YBiSe3 in R3m by r²SCAN+rVV10 → shear modulus G 21 GPa, E 51 GPa
Ni3Sn-type Al$_{3}$La by r2SCAN meta-GGA → volumetric mass density 4.07 g/cm^3, E$_{hull}$ (compound itself excluded from the hull) -29 meV atom⁻¹, atomization energy per atom 4.16 eV/atom, density of states at the Fermi level 0.34 per eV per atom; vs observed: density 4.12 g/cm³ (X-ray density)
PtNiCuRu in Imm2 by HSE06 hybrid DFT → calculated band-gap energy 0.00 eV
Sn$_{4}$Bi$_{2}$Se$_{7}$ in C2/m, n-type conduction by r²SCAN + SOC (remark: The undoped crystal's own electrons and holes change the coefficient by 10 μV/K or more up to 10²⁰ per cm³ at 300 K, up to 10²⁰ at 600 K and up to 10²¹ at 900 K, and the second set's often at heavier doping and lower temperature too. Those values hang on the overlap, and on giving electrons and holes the same relaxation time. r2SCAN can close a real gap. HSE06 gives these bands no gap) → Seebeck coefficient S at room temperature and doping concentration 1e+18 cm⁻³ -57 μV/K, Seebeck coefficient S at room temperature and doping concentration 1e+19 cm⁻³ -66 μV/K, Seebeck coefficient S at room temperature and doping concentration 1e+20 cm⁻³ -96 μV/K, Seebeck coefficient S at room temperature and doping concentration 1e+21 cm⁻³ -12 μV/K
Fm-3m LaBi(100) on P42/mnm SnO2(110) by r²SCAN+rVV10 with HSE06 band edges (remark: this method failed a lab check: a barrier's change between two metals on one substrate) → n-type barrier height -0.247 eV, p-type barrier height 3.10 eV
InAu$_{3}$Mg in Cm by r2SCAN meta-GGA → lightness (L*) 90, a* -1, color parameter b* 2, C* 3
K2NpI4Cl2 in C2/m, 237Np Mössbauer spectrum by r2SCAN meta-GGA → Np Mössbauer shift δ (w.r.t. NpAl$_{2}$) -1 mm/s
Ni$_{2}$ScY$_{2}$ in C2/m by r2SCAN meta-GGA → density of states at the Fermi level 0.74 per eV per atom
SiAs2 in C2/m by r²SCAN+rVV10 → monolayer thickness t (top to bottom atomic plane) 3.32 Å, bulk interlayer spacing 5.64 Å, shortest interlayer contact 3.47 Å
KIn3Cr2O8(OH)6 in R-3m, holes by HSE06 + SOC → peak thermoelectric power factor per relaxation time at room temperature 8.5 ×10¹⁰ W/(m K² s), peak thermoelectric power factor per relaxation time at 600 K 13 ×10¹⁰ W/(m K² s), peak thermoelectric power factor per relaxation time at 900 K 16 ×10¹⁰ W/(m K² s)
PtWSe3 in P3 by r²SCAN+rVV10 → volumetric mass density 9.71 g/cm^3, E$_{hull}$ (compound itself excluded from the hull) 98 meV atom⁻¹, atomization energy per atom 4.95 eV/atom, density of states at the Fermi level 0.16 per eV per atom
LaSi$_{2}$P$_{6}$ in Cmc2$_{1}$, (110) facet, top layer P, then 2 P, from the bulk band edges by HSE06 hybrid DFT → surface EA 3.83 eV
TcPbO$_{4}$Cl in Pmn2$_{1}$ by r2SCAN meta-GGA → m$_{e}$*[001] 3.2 m0, electron effective mass along a 5.7 m0, effective mass of electrons along the crystallographic b axis 6.3 m0
PdMnTi$_{4}$ in P4/mmm by r2SCAN meta-GGA → Pd quadrupolar coupling constant C$_{Q}$ (absolute value) 125 MHz, position of the highest-frequency peak in the palladium NQR spectrum 37.4 MHz
InYS$_{3}$ in P2$_{1}$/m by r²SCAN+rVV10 → Y 4d PDOS per atom integrated over occupied states 1.7, In 5s PDOS per atom integrated over occupied states 0.9, centroid of the occupied In 5s PDOS (E$_{VBM}$ = 0) -5.99 eV, In 5p PDOS per atom integrated over occupied states 1.5, S 3p PDOS per atom integrated over occupied states 4.7, centroid of the occupied S 3p PDOS (E$_{VBM}$ = 0) -1.63 eV
RbNbO(AsO4)Cl in P4/nmm by r2SCAN meta-GGA → average QTAIM atomic volume of Rb 28.9 Å³, average QTAIM atomic volume of Nb 9.7 Å³, average QTAIM atomic volume of As 7.6 Å³, average QTAIM atomic volume of O 17.2 Å³, average QTAIM atomic volume of Cl 35.2 Å³
GaNi$_{4}$Ta in C2/m by r2SCAN meta-GGA → V$_{zz}$(Ta) -10.2 ×10²¹ V/m², Ta quadrupolar asymmetry parameter η$_{Q}$ 0.29, Ta quadrupolar coupling constant C$_{Q}$ (absolute value) 783 MHz, position of the highest-frequency peak in the tantalum NQR spectrum 166 MHz, V$_{zz}$(Ga) -3.05 ×10²¹ V/m², Ga quadrupolar asymmetry parameter η$_{Q}$ 0.18
PbSn$_{6}$Si$_{3}$ in R3m, using the Sn$_{6}$GeSi$_{3}$ cell parameters by DFT (PBEsol) → lowest zone-center optical phonon frequency (negative if imaginary) 14.67 1/cm
SrCu2O2 in I41/amd, Cu vacancy, in the growth that favours it most by r²SCAN with HSE06 band edges (remark: further charges may be stable) → formation energy at the VBM for charge state 0 1.53 eV, formation energy at the VBM for charge state -1 2.01 eV
PtCo$_{3}$Sc$_{4}$ in R$\bar{3}$m by r²SCAN + SOC → μ$_{orb}$ of Pt (spins ∥ c) 0.039 Bohr magnetons, Pt orbital moment for magnetization along the a axis 0.037 Bohr magnetons
Sn$_{3}$Rh$_{2}$Y$_{3}$ in P$\bar{6}$2m by r2SCAN meta-GGA → Y 4d PDOS per atom integrated over occupied states 2.1, barycentre of the filled part of the Y 4d band referenced to the Fermi energy -2.37 eV, Rh 4d PDOS per atom integrated over occupied states 8.5, barycentre of the filled part of the Rh 4d band referenced to the Fermi energy -2.22 eV, Sn 5s PDOS per atom integrated over occupied states 1.4, barycentre of the filled part of the Sn 5s band referenced to the Fermi energy -7.53 eV
KSi$_{2}$P$_{3}$ in C2/c, $\mathrm{Si_{i}}$, growth conditions giving the lowest defect formation energy by r²SCAN with HSE06 band edges → formation energy ΔE$_{f}$ with the Fermi level at the center of the bandgap 2.46 eV
MnCo$_{3}$La$_{4}$O$_{12}$ in P$\bar{1}$ by r²SCAN+U → shortest Mn–O bond length 1.91 Å, shortest Co–O bond length 1.92 Å, shortest La–O bond length 2.42 Å
In$_{6}$Zn$_{3}$Hf$_{2}$La in C2/m by r²SCAN+SOC → volume 21.3 A^3/atom